DFT results

Q: What does MACE-MPA-0 (machine-learned potential) give for GaInYLu (space group P4mm, #99) (remark: doubtful: it relaxed to a cell whose proportions differ from the given one's by over 8%)?
A: The bulk modulus is 61 GPa.

Q: What does DFT-PBEsol give for the (111) surface of In₂Ni₆N (space group Fm3̄m, #225) (thickness t = 4.3 Å)?
A: The work function is 4.86 eV.

Task: estimate the r2SCAN+rVV10 result for Te₂O₅(101̄) (P2₁) with a Rb₂O(111) (Fm3̄m) overlayer.
Answer: work of separation 0.880 J/m², shortest distance across 2.69 Å and interface dipole -4.95 eV

Q: What does DFT (r2SCAN) give for orthorhombic perovskite lanthanum gallate?
A: The electron Frohlich coupling is 1.77, the electron polaron binding is 122 meV, the electron polaron mass is 0.66 m_e and the mean longitudinal polar phonon is 67 meV.

Q: What does r2SCAN+rVV10 give for C₁₅H₁₀BrClO (space group P1̄, #2)?
A: The electron density of states mass is 5.4 m_e, the effective density of conduction states at 300 K is 3.2e+20 per cm³, the distance to the next conduction band is 0.44 eV, the hole mass is 8.3 m_e, the hole density of states mass is 5.1 m_e and the effective density of valence states at 300 K is 2.9e+20 per cm³.

Q: What does r2SCAN+rVV10 give for PI₃ (phosphorus triiodide) (space group P6₃, #173)?
A: The distance to the next valence band is 0.00 eV.

Task: estimate the PBEsol+SOC result for Rb2UBr6 (space group Fm-3m).
Answer: net moment 0.18 μB per atom

Q: What does SevenNet-0 (machine-learned potential) give for GaWS₄ (space group C2/m, #12)?
A: The volume is 20.2 Å³ per atom.

Task: estimate the r2SCAN+rVV10 result for Sn(100) on LaPO4(010) (monazite structure).
Answer: spacing 2.34 Å

Task: estimate the DFT (r2SCAN) result for SnPb₂Mg₂S₅ (space group R3m, #160) (pressure: 4 GPa).
Answer: lowest optical phonon at the zone centre (negative if imaginary) 40.17 cm⁻¹

Q: What does DFT (r2SCAN) give for CoMn₅ (space group P6̄2m, #189) (applied [0001]–[112̄0] shear of +1.5%)?
A: The reflectance at 589 nm is 71.51 %, the refractive index at 589 nm is 4.980, the extinction coefficient at 589 nm is 5.844, the refractive index at 193 nm is 0.687 and the extinction coefficient at 193 nm is 2.121.

Q: What does MACE-MPA-0 (machine-learned potential) give for Mg2SiSe4 (space group P-3m1)?
A: The elastic constant C44 is 17.48 GPa, the Poisson's ratio (Hill average) is 0.342, the longitudinal speed of sound in a polycrystal is 3.875 km/s, the transverse speed of sound in a polycrystal is 1.899 km/s and the elastic Debye temperature is 219.1 K.

Q: What does DFT (r2SCAN) give for the (001) surface of Ta₁₂Li₃O₃₁ (space group Pm, #6) (outermost layer O, subsurface Ta₂O₃ and, on the other side, outermost layer O, subsurface LiTaO₂ and O)?
A: The mean surface energy is 0.97 J/m² and the mean tensile surface stress averaged over directions is 3.1 N/m.

Q: What does r2SCAN+U give for CoLiF₄ (space group P2₁/c, #14) (T/K = 300)?
A: The cubic forces at classical thermal displacements percent of harmonic is 21, the four phonon percent of heat carrying phonons scattering is 13 and the tunnelling percent of conductivity is 14.

Task: estimate the r2SCAN+rVV10 result for Bi₂WY₆ (space group P6̄2m, #189).
Answer: shear modulus 38.0 GPa, Young's modulus 94.4 GPa, Poisson ratio 0.24, density 7.30 g/cm³ and hydrostatic bulk modulus 60.7 GPa

Task: estimate the DFT (r2SCAN) result for BeCaAsF (space group P4/nmm, #129).
Answer: energy above hull 0.0 meV/atom, cohesive energy 4.49 eV/atom and density 3.83 g/cm³

Task: estimate the r2SCAN+U and HSE06 result for NiMg₁₄CuO₁₆ (space group P4/mmm, #123).
Answer: highest polar longitudinal frequency 706 cm-1

Q: What does r2SCAN shifted to the HSE06 gap give for Ir₂CaAs₂ (space group P3₂21, #154)?
A: The refractive index at 589 nm (across c) is 4.16 and the refractive index at 589 nm (along c) is 3.17.

Task: estimate the DFT (r2SCAN) result for MnLa₂N₃ (space group P1, #1).
Answer: spin polarisation of current 100 %

Task: estimate the DFT (r2SCAN) result for SnIn₂Sr₈ (space group C2/m, #12).
Answer: magnetisation 0.050 T and spin polarisation at Fermi level 80 %

Task: estimate the r2SCAN+rVV10 result for AuSr₂Te (space group Cmcm, #63).
Answer: width of hyperbolic range 0.74 eV and mean interband ε2 from 800 to 2500 nm 2.7

Q: What does hybrid DFT (HSE06) give for GeSb₂Te₄ (GST124) (space group R3m, #160)?
A: The calculated band gap is 0.39 eV.

Task: estimate the PBEsol+DMFT result for MnCd₂PN₄ (space group Fmm2, #42).
Answer: largest lasting moment of a d shell in the paramagnet 3.913 μB and largest instantaneous moment of a d shell 4.021 μB

Task: estimate the r2SCAN+rVV10 result for Na₃Br₂Cl (space group Immm, #71).
Answer: hole mass (along a) 0.75 m_e and hole mass (along b) 3.7 m_e

Task: estimate the DFT (r2SCAN) result for MgNi3B (space group Pm-3m).
Answer: energy of formation -0.23 eV per atom

Q: What does DFT-PBEsol give for Ga₃PdNi₂Mg₃ (space group P6̄, #174) ([112̄0] axis strained uniaxially by -1%) (remark: doubtful)?
A: The energy relative to the unstrained cell is 0.647 meV/atom.

Task: estimate the DFT (r2SCAN) result for Y₄BaSi₅O₁₇ (space group P2₁/m, #11).
Answer: bulk modulus 118 GPa

Task: estimate the DFT (r2SCAN) result for LaUCd2Sb2O2 (space group P4mm).
Answer: magnetisation 0.19 T

Task: estimate the hybrid DFT (HSE06) result for Al₅N₂P₃ (space group Imm2, #44).
Answer: calculated band gap 0.78 eV

Task: estimate the hybrid DFT (HSE06) result for the (110) surface of AlCuCoTa (space group P4mm, #99) (thickness t = 4.0 Å).
Answer: density of states within about 0.2 eV of the Fermi level 0.609 states/eV per atom

Task: estimate the DFT (r2SCAN) result for ordered Zr₂Sn₀.₅Ge₀.₅ (space group P4/mcc, #124).
Answer: energy of formation -0.64 eV per atom

Task: estimate the DFT (r2SCAN) result for the Sr 3d core level of Sr6Rh5O15 (space group R32) (reference: strontium, in space group 225).
Answer: binding energy from the valence band top 132.47 eV, binding energy shift -1.73 eV, initial state part of the shift -3.10 eV and screening part of the shift 1.37 eV